First-principles data

* Al2EuCl8 (P2/c): r²SCAN+rVV10 and HSE06 highest LO frequency of the IR-active modes 544 cm-1
* C18H16FNO2S2 (P-1): r²SCAN+rVV10 electric field gradient (EFG) V_zz at nitrogen nuclei -8.08 ×10²¹ V/m², asymmetry parameter of the electric field gradient at N 0.05, magnitude of the N quadrupole coupling constant 3.99 MHz, frequency of the uppermost N NQR line 3.04 MHz, electric field gradient (EFG) V_zz at fluorine nuclei 27.2 ×10²¹ V/m², asymmetry parameter of the electric field gradient at F 0.16
* Y10Ga3Sb3 (P-62m), neutral H interstitial, 32-atom cell: r2SCAN meta-GGA DOS near E_F (about ±0.4 eV) 0.595 states/eV per atom
* GaIn3N4 (Cm), holes: HSE06 + spin-orbit coupling thermoelectric power at 300 K and a carrier density of 1e+18 cm⁻³ 526 μV K⁻¹, thermoelectric power at 300 K and a carrier density of 1e+19 cm⁻³ 332 μV K⁻¹, thermoelectric power at 300 K and a carrier density of 1e+20 cm⁻³ 172 μV K⁻¹, thermoelectric power at 300 K and a carrier density of 1e+21 cm⁻³ 84 μV K⁻¹
* Ti3Te4 (R-3), under biaxial strain of -2% in the (0001) plane: PET-OMat-S (machine-learned potential) atomic volume 28 Å^3/atom
* BaTa2O6 (P-31m), (11-20) surface, 10.7 Å film: GAM (remark: doubtful: it includes the strain energy of another functional's geometry) specific surface energy 0.7 J/m²
* GaPd6La2B (Pmmn): r2SCAN meta-GGA magnitude of the Ga quadrupole coupling constant 36.9 MHz, frequency of the uppermost Ga NQR line 18.5 MHz, electric field gradient (EFG) V_zz at boron nuclei -0.13 ×10²¹ V/m², asymmetry parameter of the electric field gradient at B 0.63, magnitude of the B quadrupole coupling constant 0.126 MHz, frequency of the uppermost B NQR line 0.067 MHz
* α-FeNaO2 (10-11) (R-3m), a half layer of Na termination above O: r²SCAN+U calculated surface electronic gap 1.16 eV
* HfSiO4 (I41/amd), titanium dopant on a silicon site, at the allowed chemical potentials that minimize its formation energy: r²SCAN with HSE06 band edges (remark: further charges may be stable) formation energy (charge 0, Fermi level at VBM) 1.00 eV, formation energy (charge -1, Fermi level at VBM) 6.71 eV, formation energy (charge -2, Fermi level at VBM) 13.54 eV
* AuBiCaSe3 (P21/m): r²SCAN+rVV10 mean Bader charge on calcium atoms 1.50 e, mean Bader charge on bismuth atoms 1.12 e, mean Bader charge on gold atoms -0.08 e, mean Bader charge on selenium atoms -0.85 e
* CrKF6 (R-3): r²SCAN + spin-orbit coupling spin part of the magnetisation 0.11 T
* W2InNaO8 (P2/c), temperature: 300 K: r2SCAN meta-GGA median v_g of heat-carrying phonons along the κ_max direction 1.7 km s⁻¹, median phonon scattering time for heat-carrying modes in the direction of best heat conduction 7.9 ps
* Sn4Y10C3 (I4/mmm): r2SCAN meta-GGA imaginary part of the interband dielectric function at 0.5 eV 29, imaginary part of the interband dielectric function at 0.75 eV 10, imaginary part of the interband dielectric function at 1 eV 11, imaginary part of the interband dielectric function at 1.25 eV 16, imaginary part of the interband dielectric function at 1.5 eV 19, imaginary part of the interband dielectric function at 2 eV 16
* PtPbTe (P213): r²SCAN, intrinsic part, bands filled at 300 K unconventional spin Hall conductivity (r²SCAN, spin polarisation along the spin flow) 53 ħ/e S/cm, r2SCAN SHC 95 ħ/e S/cm
* Bi3InSn2Se8 (C2/m), Se vacancy, site 4i at 0.12 0 0.46: r²SCAN+rVV10 with HSE06 band edges (remark: further charges may be stable) charge-state transition level (+2/+1) referenced to the VBM 0.65 eV, charge-state transition level (+2/+1) under the CBM 0.00 eV, charge-state transition level (+1/0) referenced to the VBM 0.65 eV, charge-state transition level (+1/0) under the CBM 0.00 eV
* MgFeRh4Zn2 (P4/mmm): r2SCAN meta-GGA electric field gradient (EFG) V_zz at rhodium nuclei -2.11 ×10²¹ V/m², asymmetry parameter of the electric field gradient at Rh 0.66
* alpha-quartz SiO2 (P3221), F on O's site next to F on O's site: HSE06 hybrid DFT (remark: the host may rearrange around F_O(0)) binding energy (isolated defects minus complex) for neutral defects 3.58 eV
* RuY2O7 (P-1): r²SCAN+rVV10 (remark: the magnetic order is undecided) maximum on-site magnetic moment 1.57 Bohr magnetons, magnetisation μ_0M 0.00 T, energy advantage of parallel spin alignment over the best alternative arrangement -18 meV per magnetic atom
* Hf3O3N2 (Cm), S on N's site, site 2a at 0.82 0 0.06: r²SCAN with HSE06 band edges charge-state transition level (-2/-3) referenced to the VBM 4.54 eV
* Mo2C contact to AlGaN2(000-1): r2SCAN meta-GGA interfacial energy σ 0.83 J/m²
* Fe2RhPd2 (C2/m): r²SCAN + spin-orbit coupling magnetic anisotropy energy density 0.69 MJ/m³, magnetocrystalline anisotropy energy 0.15 meV per magnetic atom, μ₀H_K 1.3 T, dimensionless magnetic hardness (κ) 0.69, upper limit of the energy product 364 kJ/m³, spin part of the magnetisation 1.35 T
* C4H8BNaO4 (C2/c), conduction electrons: r²SCAN + spin-orbit coupling thermoelectric power at 900 K and a carrier density of 1e+18 cm⁻³ -699 μV K⁻¹, thermoelectric power at 900 K and a carrier density of 1e+19 cm⁻³ -501 μV K⁻¹, thermoelectric power at 900 K and a carrier density of 1e+20 cm⁻³ -304 μV K⁻¹, thermoelectric power at 900 K and a carrier density of 1e+21 cm⁻³ -119 μV K⁻¹
* CeLiCs2Cl6 elpasolite: r²SCAN+U magnetization M 0.1 μB per atom
* VScLa2S6 (P21/c): r2SCAN meta-GGA electron effective mass m_n* (density of states) 0.61 m₀, effective conduction band density of states (300 K) 1.2e+19 per cm³, energy distance to the next-lowest conduction band with the same spin orientation 0.38 eV, E_CBM(opposite spin) − E_CBM 0.90 eV, hole effective mass 2.1 m₀, hole DOS effective mass 1.3 m₀
* In7Pt2Sc (I4/mmm): r2SCAN meta-GGA electronic density of states at the Fermi level N(E_F) 0.29 per eV per atom
* AuTi4SiN2 (P-6m2): HSE12s+SOC calculated energy band gap 0.0 eV
* Al4IrRhSr2 (Amm2): r2SCAN meta-GGA atomic volume 22 Å^3/atom
* PbAlO(BO3) (Pnma), (100) surface, ending in O (out of 3 O) over B, 2 O (out of 3 O) and O: r2SCAN meta-GGA energy of occupied surface states above the valence band maximum 0.53 eV, isotropic surface stress f (tensile positive) -1.1 N/m
* 62.2ZnO–26.7SiO2–6.7In2O3–4.4Ga2O3 glass (mol%): r²SCAN with HSE06's shift (remark: a learned potential made the glass) index of refraction at 633 nm 1.840
* La2RuAu (P2/m): r2SCAN meta-GGA L* 80, a* 1, yellowness (b*) 3, colour coordinate C* (CIELAB) 3
* Ca4SrO5 (R-3m): r²SCAN+rVV10 atomic volume 14 Å^3/atom
* AuBaKS2 (P2/c): r²SCAN+rVV10 electron effective mass m* 0.58 m₀